[r2SCAN+rVV10] α-MoO₃ (Pnma), T = 300 K: κ-weighted median phonon group velocity for transport along the least conductive direction = 2.0 km/s, median relaxation time τ of the heat carriers in the most thermally resistive direction = 25 ps
[r2SCAN+rVV10] YInSe₃ (P3m1), T = 600 K: κ-weighted median phonon group velocity for transport along the least conductive direction = 1.1 km/s, median relaxation time τ of the heat carriers in the most thermally resistive direction = 22 ps
[r2SCAN meta-GGA] Ga₅P₃Se₃ (Pmm2), T = 300 K: median phonon group velocity (heat-carrying modes, κ_max direction) = 1.8 km/s, median phonon lifetime (heat-carrying modes, κ_max direction) = 36 ps
[r2SCAN meta-GGA] Li₂CdGeO₄ (Pmn2₁), T = 600 K: median phonon group velocity (heat-carrying modes, κ_max direction) = 2.2 km/s, median phonon lifetime (heat-carrying modes, κ_max direction) = 5.8 ps
[r2SCAN+rVV10] Ca₂BrClF₂ (P4mm), T = 600 K: median phonon group velocity (heat-carrying modes, κ_max direction) = 2.0 km/s, median phonon lifetime (heat-carrying modes, κ_max direction) = 1.5 ps
[r2SCAN+rVV10] YPaSe₄ (C2/m), T = 300 K: median phonon group velocity (heat-carrying modes, κ_max direction) = 1.9 km/s, median phonon lifetime (heat-carrying modes, κ_max direction) = 22 ps
[r2SCAN+rVV10] BaErCuSe₃ (Cmcm), T = 300 K: κ-weighted median phonon group velocity for transport along the least conductive direction = 1.5 km/s, median relaxation time τ of the heat carriers in the most thermally resistive direction = 20 ps
[r2SCAN meta-GGA] Sr2CoScPO3 (P4/nmm), at 300 K: median phonon group velocity (heat-carrying modes, κ_max direction) = 2.4 km/s, median phonon lifetime (heat-carrying modes, κ_max direction) = 1.3 ps
[r2SCAN+rVV10] AlPSe (C2/m), at 600 K: median phonon group velocity (heat-carrying modes, κ_max direction) = 2.5 km/s, median phonon lifetime (heat-carrying modes, κ_max direction) = 5.9 ps
[r2SCAN+rVV10] TaOI2 (C2/m), at 600 K: κ-weighted median phonon group velocity for transport along the least conductive direction = 1.1 km/s, median relaxation time τ of the heat carriers in the most thermally resistive direction = 35 ps
[r2SCAN meta-GGA] K2Y4Cu4Se9 (C2/m), at 300 K: median phonon group velocity (heat-carrying modes, κ_max direction) = 1.6 km/s, median phonon lifetime (heat-carrying modes, κ_max direction) = 8.7 ps
[r2SCAN+U] ZnV₃O₇ (P1̄), T = 300 K: median phonon group velocity (heat-carrying modes, κ_max direction) = 2.2 km/s, median phonon lifetime (heat-carrying modes, κ_max direction) = 3.7 ps
[r2SCAN meta-GGA] PbCdOCl₂ (P2₁/c), T = 300 K: median phonon group velocity (heat-carrying modes, κ_max direction) = 1.3 km/s, median phonon lifetime (heat-carrying modes, κ_max direction) = 5.7 ps
[r2SCAN+U+rVV10] AgCoF₆ (P1̄), T = 300 K: κ-weighted median phonon group velocity for transport along the least conductive direction = 1.9 km/s, median relaxation time τ of the heat carriers in the most thermally resistive direction = 6.3 ps
[r2SCAN+rVV10] RhOF (Pmmn), T = 300 K: median phonon group velocity (heat-carrying modes, κ_max direction) = 3.5 km/s, median phonon lifetime (heat-carrying modes, κ_max direction) = 20 ps
[r2SCAN+rVV10] GeSi₂As₃ (C2/m), T = 600 K: κ-weighted median phonon group velocity for transport along the least conductive direction = 0.86 km/s, median relaxation time τ of the heat carriers in the most thermally resistive direction = 38 ps
[r2SCAN meta-GGA] RbGaCr₂O₈ (C2/m), T = 300 K: median phonon group velocity (heat-carrying modes, κ_max direction) = 1.7 km/s
[r2SCAN+rVV10] K₂NaGaP₂ (Ibam), T = 300 K: κ-weighted median phonon group velocity for transport along the least conductive direction = 1.5 km/s, median relaxation time τ of the heat carriers in the most thermally resistive direction = 11 ps
[r2SCAN meta-GGA] β-CdUO₄, T = 600 K: κ-weighted median phonon group velocity for transport along the least conductive direction = 2.0 km/s, median relaxation time τ of the heat carriers in the most thermally resistive direction = 5.0 ps
[r2SCAN meta-GGA] CaPtIrO₆ (P3̄1c), T = 300 K: κ-weighted median phonon group velocity for transport along the least conductive direction = 1.3 km/s, median relaxation time τ of the heat carriers in the most thermally resistive direction = 19 ps
[r2SCAN meta-GGA] NaInSi₂O₆ clinopyroxene, T = 600 K: κ-weighted median phonon group velocity for transport along the least conductive direction = 2.8 km/s, median relaxation time τ of the heat carriers in the most thermally resistive direction = 3.4 ps
[r2SCAN+rVV10] SrAl2Te2Se2 (Cccm), at 600 K: κ-weighted median phonon group velocity for transport along the least conductive direction = 1.7 km/s, median relaxation time τ of the heat carriers in the most thermally resistive direction = 3.3 ps
[r2SCAN+rVV10] HoSI (Pmmn), T = 600 K: κ-weighted median phonon group velocity for transport along the least conductive direction = 0.80 km/s, median relaxation time τ of the heat carriers in the most thermally resistive direction = 6.0 ps
[r2SCAN+rVV10] In₃Se₄ (R3̄m), T = 300 K: κ-weighted median phonon group velocity for transport along the least conductive direction = 1.4 km/s, median relaxation time τ of the heat carriers in the most thermally resistive direction = 59 ps